Computed values

1. C16H16N6O12 (P-1, triclinic): r²SCAN + spin-orbit coupling spin-orbit-induced spin splitting in the valence band 0.00 meV, k-linear spin-splitting coefficient of the valence band 0.00 eV Å, energy separation of the spin-split conduction bands 0.00 meV, conduction-band spin-splitting coefficient α 0.00 eV Å
2. ordered Cs0.5Rb0.5S (Pnma, orthorhombic): r²SCAN + spin-orbit coupling spin-orbit-induced spin splitting in the valence band 0.00 meV, k-linear spin-splitting coefficient of the valence band 0.00 eV Å, energy separation of the spin-split conduction bands 0.00 meV, conduction-band spin-splitting coefficient α 0.00 eV Å